1. Ag2CdSiTe4 (space group I-42m): r2SCAN+rVV10 unit cell volume 495.7 Å³, number of formula units Z 2
2. cubic cadmium telluride: r2SCAN conventional cell volume (8 atoms) 282.0 Å³
3. wurtzite AlAs (space group P63mc): PBEsol conventional cell volume 91.32 Å³, number of atoms in the cell 4
4. Ti2CuAl (space group Amm2): r2SCAN unit-cell volume (Z = 2) 123.9 Å³
5. RuCu (space group P-6m2): PET-MAD-S 1.6 (machine-learned potential) volume of the conventional unit cell (2 atoms) 25.61 Å³, volume per atom 12.81 Å³
6. KUF6 (space group R-3): PBEsol cell volume V (hexagonal axes, 24 atoms) 403.7 Å³, volume per atom 16.82 Å³
7. rock-salt zirconium monosulfide: PBEsol unit cell volume (8 atoms) 137.9 Å³
8. Pb2CuI5 (space group P3m1): r2SCAN+rVV10 volume of the conventional unit cell 303.0 Å³, number of atoms in the cell 8
9. gray selenium: revPBE (remark: it relaxed far from the starting structure) cell volume V (3 atoms) 190.7 Å³
10. SrGa2As2 (space group P2/m): r2SCAN+rVV10 cell volume V (20 atoms) 481.0 Å³
11. Mn3Ga7 (space group C2/m): r2SCAN volume of the unit cell 654.4 Å³, number of formula units Z 4
12. InAl2BP4 (space group P3m1): PET-MAD-S 1.6+D3(BJ) (machine-learned potential) unit cell volume (Z = 1) 154.5 Å³
13. ZnTiO3 (space group Cmc21): r2SCAN volume of the unit cell (Z = 4) 210.8 Å³
14. NiBN2 (space group P-6m2): LDA cell volume V (Z = 1) 42.59 Å³
15. Mo2Mn4ZnAl (space group R-3m): r2SCAN volume of the unit cell (hexagonal axes) 347.0 Å³, number of formula units Z 3
16. IrPTe (space group Pca2_1): HSE06 unit-cell volume (Z = 4) 219.9 Å³
17. Li2CaThTe4 (space group P2/m): r2SCAN+rVV10 conventional cell volume (Z = 1) 239.1 Å³
18. RbOsF6 (space group R-3m): r2SCAN cell volume V (hexagonal axes, Z = 3) 395.0 Å³
19. TiO2-II (space group Pbcn): MACE-MPA-0 (machine-learned potential) volume of the unit cell 126.9 Å³, number of atoms in the cell 12
20. Zr2Ti2PbSb (space group I4mm): WC conventional cell volume 249.1 Å³, number of atoms in the cell 12
21. ScAlSiO5 (space group Pnma): r2SCAN conventional cell volume (Z = 4) 382.7 Å³
22. CuAl2-type diiron boride: r2SCAN volume of the unit cell 109.7 Å³, number of atoms in the cell 12
23. Sc6Au5Cd (space group Cmmm): r2SCAN unit cell volume (24 atoms) 473.5 Å³
24. TiV2Ru5Ge2 (space group P4/mbm): r2SCAN unit cell volume (Z = 2) 294.4 Å³